DFT results

Crystal & Space group & System & Functional & Remark & Result & experimental value \\
\hline
Mn3Ge & #194 & beryllium replacing germanium (Be_Ge), 25% Be doping & LDA & doubtful: the cells may be in different spin or electronic states, so their differences needn't come from the stated change & density of states within about 0.4 eV of the Fermi energy 1.187 states/eV per atom; spin polarization ratio near the Fermi energy 2.82 %; net spin magnetisation per cell 0.955 μ_B; maximum spin magnetic moment on a single atom 1.490 μ_B & - \\
Zn7P10 & Fdd2 & electrons & HSE06 + spin-orbit coupling & - & Seebeck coefficient α for a doping density of 1e+18/cm³ at 300 K -487 μV/K; Seebeck coefficient α for a doping density of 1e+19/cm³ at 300 K -296 μV/K; Seebeck coefficient α for a doping density of 1e+20/cm³ at 300 K -137 μV/K & - \\
SrSi2 & P-3m1 & - & PBEsol & without LO-TO splitting & highest Γ-point phonon frequency 417 1/cm & - \\
cotunnite-type ZrO2(011) & - & - & r2SCAN & - & surface energy 1.34 J/m^2 & ZrO2 (monoclinic, P21/c): mean surface energy = 2.9 J/m² (surface enthalpy, hydrated surface, averaged over facets, calorimetry on nanoparticles) \\
Rh6Mn5Ge & #71 & - & r2SCAN & - & mean Bader charge on manganese atoms 0.83 e; mean Bader charge on rhodium atoms -0.75 e; mean Bader charge on germanium atoms 0.37 e & - \\
Ga3Co2Fe & #123 & - & MVS & doubtful: the cells may be in different spin or electronic states, so their differences needn't come from the stated change & magnetic moment per atom 0.54 Bohr magnetons per atom & - \\
Ge3S2Se3Te & #156 & - & r2SCAN-L & doubtful: it includes the strain energy of another functional's geometry & formation energy per atom -0.09 eV/atom & - \\
PtPdIn & C2/m & (010) surface, 6.2 Å film & PBEsol & - & density of states within about 0.2 eV of the Fermi energy 0.511 states/eV per atom & - \\
Pu3LiCs4O12 & #42 & - & r2SCAN & - & hole effective mass along b 39 m_0 & - \\
SiP & - & 2D sheet, bilayer, parallel stacking, P over Si & HSE06+D3 & - & calculated minimum direct band gap 2.751 eV; bilayer E_bind per unit area 0.212 J/m^2 & - \\
Ba3In2H6P6O18 & #148 & - & r2SCAN shifted to the HSE06 gap & - & direct optical absorption onset E_onset at 1 μm⁻¹ 7.23 eV; calculated onset energy in excess of the band gap E_g 0.30 eV; direct optical absorption onset E_onset at 10 μm⁻¹ 7.57 eV; α_dir(589 nm) 0.00 per μm; η_max of an ideal 0.5 μm thick solar cell (direct transitions only) 0.0 % & - \\
Ga2AlInTeSe3 & #8 & - & PET-OMat-S+D3(BJ) (machine-learned potential) & - & Hill shear modulus 12.92 GPa; Hill Young's modulus E_H 32.76 GPa; maximum phonon frequency at Γ (simulation cell) 366.9 1/cm; mixing enthalpy with respect to Cm InGa3TeSe3 and Cm InAl3TeSe3 -3.744 meV/atom; Hill-averaged Poisson ratio 0.268 & - \\
Cs3Tb2US6 & C2/m & - & r2SCAN+rVV10 & - & formation energy per atom -2.03 eV/atom & - \\
C20H17ClN2O4 & #1 & P = 4.5 GPa & HSE06+D3(BJ) & - & calculated electronic band gap 3.86 eV & - \\
β-MoTe2(001) on a tetragonal HfO2(101) substrate & - & - & r2SCAN+rVV10 & this method failed a lab check: work of separation & work of separation (WoS) 0.49 J/m^2 & - \\
Lu4N2TeSSe & #8 & - & r2SCAN+D3(BJ) & - & V/N 21.4 Å^3/atom & - \\